Computed values

orthorhombic barium gallium titanium nitride (Ba$_3$GaTiN$_4$) in Pnna was studied in DFT-r2SCAN, where its volume of the conventional unit cell equals 667.8 Å³, its number of atoms in the cell equals 36 and its volume per atom equals 18.55 Å³.
tetragonal BiYO$_2$Br$_2$ in P4mm was studied in r2SCAN+rVV10, where its unit-cell volume equals 122.1 Å³ and its number of formula units Z equals 1.
ZrNbRu2 in P4/mmm was studied in DFT-r2SCAN, where its unit cell volume equals 66.01 Å³ and its number of formula units Z equals 1.
tetragonal In$_2$Co$_2$Ir$_2$FeMn in P-4m2 was studied in DFT-PBEsol, where its unit cell volume (8 atoms) equals 112.6 Å³.
Within BEEF-vdW, cubic sodium lead rhodium hydride (NaPbRhH$_6$) in F-43m is found to have a volume of the unit cell (Z = 4) of 419.5 Å³ and a volume per atom of 11.65 Å³.
half-Heusler RuHfSb was studied in DFT-r2SCAN, where its unit cell volume equals 248.1 Å³, its number of formula units Z equals 4 and its volume per atom equals 20.68 Å³.
monoclinic Sn$_2$SSe in P2$_1$/m was studied in rev-vdW-DF2, where its unit cell volume equals 207.7 Å³, its number of formula units Z equals 2 and its volume per atom equals 25.96 Å³.
monoclinic SnCdCu$_2$S$_3$Se in Cc was studied in DFT-PBEsol, where its unit cell volume equals 691.4 Å³ and its number of formula units Z equals 4.
Within r2SCAN+rVV10, monoclinic Sb$_2$O$_3$ (antimony(III) oxide) in C2/m is found to have a unit cell volume (Z = 4) of 346.2 Å³.
MnTe2 in P-3m1 was studied in rVV10, where its cell volume V equals 80.33 Å³ and its number of formula units Z equals 1.
Within DFT-r2SCAN, trigonal Mg$_2$SiO$_4$ (magnesium orthosilicate) in P-3m1 is found to have a volume of the conventional unit cell of 145.9 Å³ and a number of atoms in the cell of 14.
Within DFT-PBEsol, rhombohedral indium gallium aluminum phosphide (In$_3$GaAlP$_5$) in R3m is found to have a unit cell volume (hexagonal axes, 30 atoms) of 698.5 Å³.
hexagonal ordered Na$_{0.5}$Li$_{0.5}$O in P6$_3$/mmc was studied in DFT-r2SCAN, where its cell volume V (8 atoms) equals 80.32 Å³ and its volume per atom equals 10.04 Å³.
1T-NiTe2 in P-3m1 was studied in rVV10, where its cell volume V equals 72.51 Å³ and its number of formula units Z equals 1.
Within PET-OMat-S (machine-learned potential), tetragonal V-Pt compound V$_8$Pt in I4/mmm is found to have a unit cell volume (18 atoms) of 244.9 Å³.
Within HISS, CaCoRuGe2 in I-4m2 is found to have a volume of the conventional unit cell of 168.7 Å³ and a number of atoms in the cell of 10.
cubic Au-Al compound Au$_2$Al in Fm-3m was studied in BLYP, where its volume of the unit cell equals 244.9 Å³ and its number of formula units Z equals 4.
rhombohedral bismuth aluminum selenide (BiAlSe$_3$) in R3c was studied in PBE+D3(BJ), where its volume of the conventional unit cell (hexagonal axes, 30 atoms) equals 744.8 Å³.
Within DFT-r2SCAN, SrCeN2 in Pmmm is found to have a cell volume of 208.4 Å³, a number of formula units Z of 3 and a volume per atom of 17.37 Å³.
high-temperature barium metasilicate was studied in MACE-MPA-0 (machine-learned potential), where its unit cell volume equals 336.4 Å³ and its number of formula units Z equals 4.
triclinic AlIn$_4$BP$_4$As$_2$ in P1 was studied in PET-OMat-S (machine-learned potential), where its conventional cell volume equals 278.8 Å³ and its number of formula units Z equals 1.
Within DFT-PBEsol, hexagonal ZnS (zinc sulphide) in P6$_3$/mmc is found to have a unit-cell volume of 64.12 Å³ and a number of formula units Z of 2.
tetragonal HfSiS$_4$ in I4$_1$/amd was studied in r2SCAN+D3(BJ), where its unit-cell volume (24 atoms) equals 494.2 Å³.
orthorhombic MnF$_2$ (manganese(II) fluoride) in Pca2$_1$ was studied in r2SCAN+U, where its volume of the unit cell equals 141.8 Å³ and its number of atoms in the cell equals 12.
Within rVV10, 1T-zirconium ditelluride is found to have a volume of the conventional unit cell (3 atoms) of 94.80 Å³ and a volume per atom of 31.60 Å³.
Within DFT-PBE, hcp palladium is found to have a conventional cell volume (2 atoms) of 30.86 Å³.
Ti2Fe2RhNiAl2 in P-4m2 was studied in DFT-PBEsol, where its volume of the unit cell (8 atoms) equals 99.76 Å³.
Within r2SCAN+rVV10, orthorhombic osmium tin germanide (Os$_2$SnGe$_2$) in Pbcn is found to have a volume of the conventional unit cell of 658.8 Å³ and a number of formula units Z of 8.
Within DFT (LDA), tetragonal tungsten rhenium aluminum germanide (WReAl$_2$Ge$_2$) in P4mm is found to have a unit cell volume of 85.26 Å³, a number of atoms in the cell of 6 and a volume per atom of 14.21 Å³.
BeWO4 in P-1 was studied in DFT-HSE06, where its unit cell volume (12 atoms) equals 126.2 Å³.
Within DFT-HSE06, orthorhombic Pt-Cu-Al compound PtCu$_3$Al in Imm2 is found to have a unit cell volume of 130.4 Å³ and a number of formula units Z of 2.
KCaSb in F-43m was studied in DFT-r2SCAN, where its conventional cell volume (12 atoms) equals 469.0 Å³.